Simulation summary

Sr₃Y₂BiCu₃FeO₁₂ (space group Amm2)
functional: r2SCAN+U
formation energy per atom: -2.32 eV per atom

In₂Al₄N₅As (space group Cm)
functional: PBEsol
formation energy per atom: -0.69 eV per atom

ordered Cd₀.₅Zn₀.₅Se₀.₂₅Te₀.₇₅ (space group P3m1)
functional: PET-OMat-S (machine-learned potential)
formation energy per atom: -0.47 eV per atom

SrCe₂O₄ (space group Pnma)
functional: r2SCAN
formation energy per atom: -3.45 eV per atom

MgMn₄O₈ (space group Imm2)
functional: r2SCAN+U
formation energy per atom: -2.06 eV per atom

Ba₂Cl₃F₁₃ (space group P1)
functional: r2SCAN
formation energy per atom: -1.82 eV per atom

ordered Mg₀.₅Hg₀.₅S (space group P4̄m2)
functional: r2SCAN+rVV10
formation energy per atom: -0.73 eV per atom

BaSr2ThSe7 (space group Imm2)
functional: r2SCAN+rVV10
formation energy per atom: -1.86 eV per atom

Na₂TlNpBr₆ (space group R3)
functional: r2SCAN+U
formation energy per atom: -1.69 eV per atom

C₅H₇F₂N₅ (space group Pnma)
functional: rVV10
formation energy per atom: -0.45 eV per atom

Ti₄GaGe (space group P6̄m2)
functional: r2SCAN
formation energy per atom: -0.54 eV per atom

MoMn₂B₄ (space group Immm)
functional: RPA@PBEsol
remark: doubtful: it includes the strain energy of another functional's geometry
formation energy per atom: -0.45 eV per atom

Na₂In₂SiS₆ (space group Cc)
functional: PBEsol
formation energy per atom: -0.85 eV per atom

La₂TiAu₄O₂ (space group P1̄)
functional: r2SCAN
formation energy per atom: -1.70 eV per atom

GdPtGe (space group Pnma)
functional: r2SCAN
formation energy per atom: -1.17 eV per atom

PaMnSi2 (space group Pnma)
functional: r2SCAN
formation energy per atom: -0.54 eV per atom

rock salt MgSe
functional: r2SCAN
formation energy per atom: -1.46 eV per atom
experiment: formation enthalpy -272 kJ/mol, or -1.41 eV/atom (NaCl type (B1), 298 K)

L12 TiIr₃
functional: r2SCAN
formation energy per atom: -0.79 eV per atom

SrPdP (space group P6̄m2)
functional: r2SCAN
formation energy per atom: -1.12 eV per atom

Sr(OH)₂ (space group Pnma)
functional: r2SCAN0
formation energy per atom: -1.99 eV per atom
experiment: formation enthalpy -959.4 kJ/mol (298 K)

PtCuAl₂ (space group Cmme)
functional: r2SCAN
formation energy per atom: -0.66 eV per atom

ordered InAs₀.₃₇₅Sb₀.₆₂₅ (space group R3m)
functional: r2SCAN
formation energy per atom: -0.28 eV per atom

RbK₂NbO₄ (space group I4̄2m)
functional: SevenNet-l3i5 (machine-learned potential)
formation energy per atom: -2.15 eV per atom

CaZrIr2 (space group P4/mmm)
functional: r2SCAN
formation energy per atom: -0.71 eV per atom